First-principles data

compound & symmetry & theory & remark & result \\
\hline
ScGa2AlN4 & P-42m & PET-OMat-S (machine-learned potential) & - & unit cell volume 97.62 Å³; number of atoms in the cell 8; volume per atom 12.20 Å³ \\
FeGeSbO6 & P42nm, no. 102 & r2SCAN+U & - & unit cell volume 188.5 Å³; number of atoms in the cell 18 \\
A15 Nb3Ga & - & SevenNet-l3i5 (machine-learned potential) & - & unit cell volume (8 atoms) 140.5 Å³ \\
V5Mn5Si6 & P31m, no. 157 & DFT-PBE & not the ground state & unit cell volume 199.9 Å³; number of atoms in the cell 16 \\
LiNbOsPb & F-43m & SCAN & - & unit cell volume (16 atoms) 258.2 Å³ \\
Zr2NbVO8F2 & Cm & DFT-r2SCAN & - & unit cell volume (28 atoms) 396.9 Å³; volume per atom 14.18 Å³ \\
Sc5HfAl4 & P4/mmm, no. 123 & DFT-r2SCAN & - & unit cell volume 200.3 Å³; number of atoms in the cell 10 \\
Ni3In2Ge & P6/mmm, no. 191 & DFT (LDA) & - & unit cell volume (6 atoms) 92.23 Å³ \\
Na2CdCl4 & Cmmm, no. 65 & r2SCAN+rVV10 & - & unit cell volume 338.7 Å³; number of formula units Z 2; volume per atom 24.19 Å³ \\
RbAgF6 & R-3 & r2SCAN+rVV10 & - & unit cell volume (hexagonal axes) 353.1 Å³; number of atoms in the cell 24 \\
Cs6AuH5 & C2/m, no. 12 & r2SCAN+rVV10 & - & unit cell volume (24 atoms) 808.3 Å³ \\
Pb3PoS2 & R-3m & r2SCAN+rVV10 & - & unit cell volume (hexagonal axes, 18 atoms) 534.2 Å³; volume per atom 29.68 Å³ \\
NbB4 & P63/mmc & DFT-PBEsol & - & unit cell volume (10 atoms) 86.54 Å³ \\
wurtzite CdSe & P63mc & rVV10 & - & unit cell volume 120.7 Å³; number of formula units Z 2 \\
ThRhGa & P-62m, no. 189 & DFT-r2SCAN & - & unit cell volume (Z = 3) 183.1 Å³ \\
ZrSnO4 & P21212 & DFT-PBEsol & - & unit cell volume 144.0 Å³; number of atoms in the cell 12 \\
SrNi3O6 & C2/m, no. 12 & DFT-r2SCAN & - & unit cell volume (20 atoms) 243.4 Å³; volume per atom 12.17 Å³ \\
Rb2ZnGeTe4 & I-42m, no. 121 & OFR2 & - & unit cell volume (Z = 2) 528.0 Å³ \\
Hg4Cl3 & C2/m & r2SCAN+rVV10 & - & unit cell volume 742.6 Å³; number of formula units Z 4; volume per atom 26.52 Å³ \\
AgGaO2 & I-42d, no. 122 & DFT-PBE & - & unit cell volume (16 atoms) 225.9 Å³ \\
Cs2AgAuI3Cl3 & Fmm2 & MACE-MPA-0+D3(BJ) (machine-learned potential) & - & unit cell volume 1429 Å³; number of atoms in the cell 40 \\
Zr2Si2TeSe & P4mm, no. 99 & OFR2 & - & unit cell volume 120.2 Å³; number of formula units Z 1; volume per atom 20.04 Å³ \\
Ca2ScSbO6 & Fm-3m, no. 225 & r2SCAN-L & - & unit cell volume 508.4 Å³; number of formula units Z 4; volume per atom 12.71 Å³ \\
CdHgI4 & P-4m2, no. 115 & PBE+D3(BJ) & - & unit cell volume 241.5 Å³; number of formula units Z 1 \\